First-principles data

We ran DFT (r2SCAN) on LaNiBi in F-43m, cubic (+2.4% shear strain between [001] and [110]) (remark: without LO-TO splitting) and found that its highest zone-center phonon frequency is 139 cm⁻¹.

When Y3Mg3IrPdCu in P-6, hexagonal is calculated with DFT (r2SCAN), the interband ε2 (3 eV) is 10 and the interband ε2 (5 eV) is 4.3.

When the (11-20) facet of thallous phosphate (Tl3PO4) in P63, hexagonal (outermost layer Tl, subsurface Tl) is calculated with DFT (r2SCAN), the outer atoms move out from slab middle (Tl) is -0.11 Å.

When NH4SmHP3O10 in P-1, triclinic is calculated with r2SCAN+rVV10, the electron mass (at 9° from the normal to the ab plane) is 0.50 m_e, the electron mass (at 9° from b) is 0.53 m_e and the electron mass (at 11° from a) is 0.60 m_e.

When PbHoCuSe3 in Pnma, orthorhombic is calculated with DFT (r2SCAN), the shear modulus is 26.1 GPa, the Young's modulus is 67.1 GPa, the Poisson ratio is 0.29, the density is 7.72 g/cm³, the hydrostatic bulk modulus is 52.4 GPa and the universal anisotropy index is 0.62. Measurements on PbHoCuSe3 (orthorhombic) find a density of 7.806 g/cm³ (X-ray).

When TiCrAs in P-62m, hexagonal is calculated with DFT (r2SCAN), the rms displacement at 298 K (Ti, c) is 0.072 Å, the rms displacement at 298 K (Ti, perpendicular to c) is 0.073 Å, the rms displacement at 298 K (Cr, c) is 0.088 Å, the rms displacement at 298 K (Cr, perpendicular to c) is 0.068 Å, the rms displacement at 298 K (As, c) is 0.064 Å and the rms displacement at 298 K (As, perpendicular to c) is 0.073 Å.

When RbCaBiBr6 in P312, trigonal is calculated with r2SCAN+rVV10, the shear modulus is 4.7 GPa, the Young's modulus is 12.6 GPa, the Poisson ratio is 0.35, the density is 3.95 g/cm³, the hydrostatic bulk modulus is 12.1 GPa and the universal anisotropy index is 2.8.

When nickel polonide (NiPo) in P4/nmm, tetragonal is calculated with r2SCAN+rVV10, the formation energy is 0.0 eV per atom.

When K2AgOBr in P4/mmm, tetragonal is calculated with DFT (PBEsol) (remark: without LO-TO splitting), the highest zone-center phonon frequency is 627 cm⁻¹.

When CaHg2 in P6/mmm, hexagonal is calculated with DFT (r2SCAN), the mean on site force constant (Ca) is 44 N/m and the mean on site force constant (Hg) is 67 N/m.

We ran PBEsol+SOC on CaNi2Sn2O7 in I4/mmm (remark: not the ground state) and found that its net magnetic moment is 0.3 μB per atom.

We ran DFT (r2SCAN) on gold oxychloride (AuOCl) in R-3, rhombohedral and found that its electrons per atom (filled shells, Au 5d) is 8.8, its band centre from the valence band top (filled shells, Au 5d) is -3.45 eV, its electrons per atom (filled shells, O 2p) is 4.8, its band centre from the valence band top (filled shells, O 2p) is -3.59 eV, its electrons per atom (filled shells, Cl 3p) is 5.4 and its band centre from the valence band top (filled shells, Cl 3p) is -1.49 eV.

When Ni3MnTe8 in C2/m, monoclinic is calculated with r2SCAN+rVV10, the calculated band gap is 0.0 eV.

We ran DFT (r2SCAN) on Ni3Cu in I4/mmm, tetragonal and found that its field gradient Vzz (Cu) is 0.32 ×10²¹ V/m², its field gradient's asymmetry (Cu) is 0.00, its quadrupole coupling size (Cu) is 1.68 MHz and its highest NQR line (Cu) is 0.842 MHz.

When tribarium silicate (Ba3SiO5) in I4/mcm, tetragonal is calculated with DFT (r2SCAN), the Frohlich binding (hole) is 279 meV and the Frohlich binding (electron) is 291 meV.

We ran r2SCAN+rVV10 on a learned potential's paths on Te migration by the interstitial mechanism in MgCdTe2 in Pmc21 (path: the easiest) and found that its migration barrier is 0.27 eV.

We ran DFT (r2SCAN) on rock-salt PbSe in Fm-3m and found that its band edge's slope at 300 K (valence edge at a fixed lattice) is -0.06 meV/K, its band edge's zero point shift (valence edge at a fixed lattice) is 8 meV and its band edge's shift at 300 K (valence edge at a fixed lattice) is -9 meV.

We ran r2SCAN+rVV10 on Na2AuAs in Cmcm and found that its density is 6.01 g/cm³, its energy above competing phases is -76 meV/atom and its cohesive energy is 2.84 eV/atom.

When Pd8GeBi2 in Immm, orthorhombic is calculated with DFT (r2SCAN), the field gradient Vzz (Ge) is 9.12 ×10²¹ V/m², the field gradient's asymmetry (Ge) is 0.22, the quadrupole coupling size (Ge) is 43.2 MHz, the highest NQR line (Ge) is 7.18 MHz, the field gradient Vzz (Bi) is -22.5 ×10²¹ V/m² and the field gradient's asymmetry (Bi) is 0.36.

When CaMgAsCl in R-3m (at 1.5 GPa) is calculated with DFT-LDA (remark: doubtful: it relaxed to a cell whose proportions differ from the given one's by over 8%), the lowest optical phonon at the zone centre (negative if imaginary) is 89.33 cm⁻¹.

When antiperovskite Ba3SnO in Pm-3m, cubic (+1.2% biaxial strain in the (110) plane) is calculated with PBE0-1/3, the energy relative to the unstrained cell is 3.049 meV/atom and the mean in-plane stress, positive in tension is 1.163 GPa.

We ran DFT (r2SCAN) on Sr2RhHfO6 in C2/m, monoclinic and found that its Curie temperature is 245 K, its mean field temperature is 317 K, its Curie Weiss temperature is 317 K and its magnon bandwidth is 227 meV.

When melt-quenched amorphous Si0.61Al0.29Ti0.1Ox is calculated with a learned potential, the density is 2.395 g/cm³, the number density is 69.298 atoms/nm³ and the mean coordination of the cations is 4.123.

We ran DFT (r2SCAN) on Y4ScAg3 in Pmmm, orthorhombic and found that its resistivity times mean free path along worst axis is 33.0 ×10⁻¹⁶ Ω m² and its spin polarisation of current is -11 %.

We ran DFT (r2SCAN) on Sc2NiCu in P4/mmm, tetragonal and found that its reflectance (450 nm) is 34 %, its reflectance (550 nm) is 33 %, its reflectance (633 nm) is 37 % and its reflectance (650 nm) is 39 %.

When Au2AgGa in I4/mmm, tetragonal is calculated with hybrid DFT (HSE06), the lowest optical phonon at the zone centre (negative if imaginary) is 50.96 cm⁻¹.

We ran DFT (r2SCAN) on Cs2Am3O6 in C2/m, monoclinic and found that its sizes of spin moments (with spin-orbit coupling, Am) is 4.99 μB and its net spin moment (with spin-orbit coupling) is 16.49 μB per formula unit.

When NaSn5 in P-421m, tetragonal is calculated with DFT (r2SCAN), the resistivity times mean free path along worst axis is 546 ×10⁻¹⁶ Ω m².

We ran r2SCAN+rVV10 on Ca6S5 in C2/m and found that its hole mass (along [101]) is 1.9 m_e, its hole mass (along [10−1]) is 8.9 m_e and its hole mass (along b) is 10 m_e.

We ran revTPSS on InAl3As3P in Amm2, orthorhombic (+4.5% shear strain between [100] and [001]) and found that its median energy of the optical transitions is 4.332 eV, its energy relative to the unstrained cell is 6.974 meV/atom and its shear stress is 2.108 GPa.

When La3Pd2Pt7 in R-3m is calculated with DFT (r2SCAN), the bulk modulus is 160 GPa.

We ran DFT (r2SCAN) on Ca3IrC4 in C2/m and found that its elastic constant (C11) is 171 GPa, its elastic constant (C12) is 18.8 GPa, its elastic constant (C13) is 76.9 GPa, its elastic constant (C22) is 113 GPa, its elastic constant (C23) is 47.1 GPa and its elastic constant (C33) is 115 GPa.